[r²SCAN+U] M'-type lutetium tantalate: magnetic moment = 0.00 μB per atom
[PBEsol+SOC] TaRhCoPt [Pmmm], uniaxial strain ∥ [001]: -1%: magnetic moment = 0.17 μB per atom
[DFT-r2SCAN] Li11TiAs5 [Cm]: magnetic moment = 0.00 μB per atom
[DFT-PBEsol] CaNi3SiGe3O12 [R-3] (remark: doubtful: the cell isn't fully relaxed): magnetic moment = 0.00 μB per atom
[r²SCAN+rVV10] Rb2VAs2 [Ibam]: magnetic moment = 0.00 μB per atom
[DFT-r2SCAN] Hf16Ni31AgAl16 [I-43m]: magnetic moment = 0.00 μB per atom
[OFR2] CaNiO2 [Pmmn], external pressure of 2 GPa: magnetic moment = 0.50 μB per atom
[DFT-r2SCAN] Cs2MgPd3F12 [R-3m]: magnetic moment = 0.00 μB per atom
[DFT-PBEsol] V4W2MnFe [Pmm2]: magnetic moment = 0.02 μB per atom
[DFT-r2SCAN] LaFeNiP2 [I-4m2]: magnetic moment = 0.00 μB per atom
[r²SCAN+rVV10] LiMn3S6 [P-3m1]: magnetic moment = 1.00 μB per atom
[DFT-HSE06] FePd2Zn, (110) film, about 8 Å thick: magnetic moment = 0.92 μB per atom
[DFT (LDA)] Sr2Fe2OSe2F2 [I4/mmm], external pressure of 4 GPa: magnetic moment = 0.87 μB per atom
[DFT-r2SCAN] Sc2GaAs [Cmcm]: magnetic moment = 0.00 μB per atom
[DFT-r2SCAN] La2Co2SnC [Immm]: magnetic moment = 0.00 μB per atom
[DFT-r2SCAN] La2NiPd4Sb3 [P-4m2]: magnetic moment = 0.00 μB per atom
[r²SCAN+rVV10] YSbTe4 [P4/nmm]: magnetic moment = 0.00 μB per atom
[r²SCAN+rVV10] NaAuNpTe3 [Cmcm]: magnetic moment = 0.00 μB per atom
[PBEsol+U+SOC] Co2GaBiO6 [R3] (remark: not the ground state): magnetic moment = 0.52 μB per atom
[r²SCAN+rVV10] ScInS3 [R-3]: magnetic moment = 0.00 μB per atom
[DFT-r2SCAN] Sc3Sn4B [I-4m2]: magnetic moment = 0.00 μB per atom
[r²SCANh] bixbyite In2O3 [Ia-3]: magnetic moment = 0.00 μB per atom
[DFT-r2SCAN] CrMnCo2 [P4/mmm]: magnetic moment = 0.69 μB per atom
[DFT-r2SCAN] TlCuAsO4 [C2/c]: magnetic moment = 0.00 μB per atom
[DFT-r2SCAN] TiAg6Al [Pmm2]: magnetic moment = 0.11 μB per atom
[r²SCAN+U] Tl2NpI2Cl4 [I4/mmm]: magnetic moment = 0.00 μB per atom
[r²SCAN+U] BeCo2O4 [Fd-3m]: magnetic moment = 0.00 μB per atom
[DFT-r2SCAN] Ba4TiIrO8 [Cmmm]: magnetic moment = 0.00 μB per atom
[LDA+U+SOC] RbGdTe2 [R-3m], lattice parameters set to RbCeTe2 values: magnetic moment = 1.74 μB per atom
[DFT-r2SCAN] SrCaSn [Pnma]: magnetic moment = 0.00 μB per atom
[DFT-r2SCAN] Fe3Ga2Si3 [P-1]: magnetic moment = 0.00 μB per atom
[DFT-r2SCAN] Hf3NbAl2 [P-3m1]: magnetic moment = 0.00 μB per atom